DFT results

hexagonal Hf2AsP (P6_3/mmc) by DFT (r2SCAN) -> mean Bader basin volume (Hf) 13.6 Å³, mean Bader basin volume (As) 25.2 Å³, mean Bader basin volume (P) 22.4 Å³
orthorhombic CaGa (Cmcm) by DFT (r2SCAN) -> energy of formation -0.54 eV per atom
hexagonal TiVCP (P-6m2) by DFT (r2SCAN) -> nearest neighbours (V–C) 2.10 Å, nearest neighbours (Ti–C) 2.14 Å, nearest neighbours (V–P) 2.41 Å, nearest neighbours (Ti–P) 2.49 Å
tetragonal ZrMnGa5 (P4/mmm), aluminum substituting for gallium (12-fold site), substitution level 1/20 by hybrid DFT (HSE06) -> density of states within about 0.4 eV of the Fermi level 0.309 states/eV per atom, spin polarisation near the Fermi level -8.46 %, net spin moment of the cell 10.53 μB, largest spin moment on one atom 3.093 μB
Na2PbCl4 (Cmmm) by PET-OMAD-S (machine-learned potential) -> volume 27.1 Å³ per atom
tetragonal BaLaS2H (P4/nmm), in the BaLaS2F lattice by DFT (r2SCAN) -> computed smallest direct gap 0.486 eV
tetragonal TaCo3In2 (P4/mmm) by DFT (r2SCAN) -> elastic constant (C11) 250 GPa, elastic constant (C12) 124 GPa, elastic constant (C13) 105 GPa, elastic constant (C33) 210 GPa, elastic constant (C44) 82.2 GPa, elastic constant (C66) 103 GPa
triclinic Ge3Si13 (P1) by HSE06 + spin-orbit coupling -> undoped Seebeck coefficient (600 K) -92 μV/K, undoped Seebeck coefficient (900 K) -38 μV/K